GGA-PBE run on tetragonal NaLaSn2O6 [I-42m, tetragonal] finished: unit cell volume = 266.3 Å³, number of atoms in the cell = 20, volume per atom = 13.32 Å³